Calculated properties

| Compound | Symmetry | System | Theory | Remark | Result | experimental value |
|---|---|---|---|---|---|---|
| Y3Pt2Zn | P4/mmm | - | MACE-MPA-0 (machine-learned potential) | - | E_f -0.9 eV atom⁻¹ | - |
| CdGa2SnP4 | #7 | - | HSE06+D3 | - | E_f -0.3 eV atom⁻¹ | - |
| AgGaSe2 | P3m1 | - | r2SCAN | - | calculated E_gap 0.4 eV | AgGaSe2 (chalcopyrite, I-42d): band gap = 1.8 eV (298 K, direct) |
| Sc3Ni4Zn | #166 | - | r2SCAN | - | scandium 3d occupation number per atom 2.0; band center ε_3d − E_F of occupied Sc states -2.25 eV; nickel 3d occupation number per atom 8.9; band center ε_3d − E_F of occupied Ni states -2.03 eV; zinc 3d occupation number per atom 10; band center ε_3d − E_F of occupied Zn states -7.13 eV | - |
| Ag6CrSiO8 | I41/amd | electrons | r2SCAN + spin-orbit coupling | The undoped crystal's own electrons and holes change the coefficient by 10 μV/K or more up to 10²⁰ per cm³ at 300 K, up to 10²⁰ at 600 K and up to 10²⁰ at 900 K, and the second set's often at heavier doping and lower temperature too. Those values hang on the gap, and on giving electrons and holes the same relaxation time. r2SCAN can close a real gap. HSE06 gives these bands a gap of 0.68 eV | Seebeck coefficient S at T = 900 K and doping concentration 1e+18 cm⁻³ -65 uV/K; Seebeck coefficient S at T = 900 K and doping concentration 1e+19 cm⁻³ -66 uV/K; Seebeck coefficient S at T = 900 K and doping concentration 1e+20 cm⁻³ -81 uV/K; Seebeck coefficient S at T = 900 K and doping concentration 1e+21 cm⁻³ -52 uV/K | - |
| P-3m1 CaO2H2(0001) on P63/mmc MoTe2(0001) | - | - | r2SCAN+rVV10 with HSE06 band edges | - | VBO (CaO2H2 − MoTe2) -1.25 eV; CBO (CaO2H2 − MoTe2) 3.68 eV | - |
| bilayer VPS3 | - | - | r2SCAN+rVV10 | - | interlayer normal stiffness 54.5 GPa/nm; interlayer sliding stiffness 13.8 GPa/nm; interlayer gap d_gap (nucleus to nucleus) 3.27 angstrom | - |
| amorphous Nb68Ti32 oxide | - | - | r2SCAN+rVV10 | a learned potential made the glass; this method failed its lab check; its conductivities tend to be low | thermal conductivity at 100 K from Allen-Feldman theory 0.432 W m⁻¹ K⁻¹; thermal conductivity at 150 K from Allen-Feldman theory 0.602 W m⁻¹ K⁻¹; thermal conductivity at 200 K from Allen-Feldman theory 0.721 W m⁻¹ K⁻¹; thermal conductivity at 250 K from Allen-Feldman theory 0.806 W m⁻¹ K⁻¹; thermal conductivity at 400 K from Allen-Feldman theory 0.945 W m⁻¹ K⁻¹; thermal conductivity at 500 K from Allen-Feldman theory 0.990 W m⁻¹ K⁻¹ | - |
| B20 PtAl | P213 | -1.6% biaxial strain in the (111) plane | EAM (force field) | - | lowest q = 0 optical phonon frequency ν_opt (minus sign if imaginary) 46.01 cm^-1 | - |
| CrMn3P4 | Pm | - | r2SCAN | - | net magnetization 0.0 μB/atom | - |
| MnInO3 | P63/mmc | (10-11) surface, ending in half a plane of In over 2 O | r2SCAN+U | - | mean of the two principal surface stresses (tension positive) 0.0 N/m | - |
| NaCaMn2(HPO4)2(PO4) | C2/c | (010) surface, ending in Na over half a plane of H4O4 and 2 O | r2SCAN+U | - | surface relaxation Δz of the outer Na atoms (relative to the slab center, outward positive) -0.43 angstrom | - |
| YNi3Zn9 | #12 | - | r2SCAN | - | partial DOS of Y 4d states at E_F per eV and Y atom 1.24; partial DOS of Ni 3d states at E_F per eV and Ni atom 0.50; partial DOS of Zn 3d states at E_F per eV and Zn atom 0.011 | - |
| In2C3N6 | #12 | - | PBEsol | without LO-TO splitting | highest phonon wavenumber at q = 0 (without LO–TO splitting) 2097 cm^-1 | - |
| LiRaAs | #194 | - | r2SCAN+rVV10 | - | distance to the convex hull 0.0 meV/atom; cohesion energy 3.20 eV atom⁻¹; ρ 5.88 g cm⁻³; ΔH_f (incl. SOC) -1.083 eV atom⁻¹ | - |
| Sr3Al2Si2(011) surface | #71 | top layer Sr, then Sr and Si | r2SCAN | - | work function φ 2.9 eV | - |
| MnFe2Ir | #123 | - | r2SCAN | - | E_f -0.2 eV atom⁻¹ | - |
| Sc2Cr2O7 | #12 | - | r2SCAN+U | - | elastic modulus c44 54.3 GPa; elastic modulus c55 68.2 GPa; elastic modulus c66 52.6 GPa; elastic modulus c15 -17.0 GPa; elastic modulus c25 29.6 GPa; elastic modulus c35 1.5 GPa | - |
| Sr2FeTiO6 | #123 | - | r2SCAN+U | - | bulk modulus divided by modulus of rigidity 1.59; longitudinal elastic wave velocity (v_l) 7.79 km s⁻¹; v_t 4.55 km s⁻¹; average elastic wave velocity v_m 5.05 km s⁻¹; Debye temp. 662 K; minimum lattice thermal conductivity κ_min 1.8 W m⁻¹ K⁻¹ | - |
| CsCl-type HoMg(110) deposited on rhombohedral LaAlO3(11-20) | - | - | r2SCAN+rVV10 with HSE06 band edges | this method failed a lab check: a barrier's change between two metals on one substrate; 4f levels left out | E_c − E_F at the interface 0.65 eV; E_F − E_v at the interface 4.59 eV | - |
| ZnSc4N3 | #194 | - | r2SCAN | - | compression modulus 138 GPa | - |
| Sc8PtAl2 | Immm | - | r2SCAN | - | N(E_F) including spin-orbit coupling 0.63 per eV per atom; atomisation energy per atom including spin-orbit effects 4.46 eV atom⁻¹ | - |
| Sr4CoTaO8 | #65 | - | r2SCAN+U | - | linear pressure coefficient of E_g 34.0 meV/GPa; calculated ∂E_g/∂(ln V) -4.80 eV; calculated derivative of the smallest direct gap with respect to ln V -4.80 eV; B 141 GPa | - |
| Sn4SeS3 | #6 | - | HSE06 + spin-orbit coupling | - | thermopower of the undoped material at 600 K assuming DOS-proportional scattering -548 uV/K; thermopower of the undoped material at 900 K assuming DOS-proportional scattering -301 uV/K | - |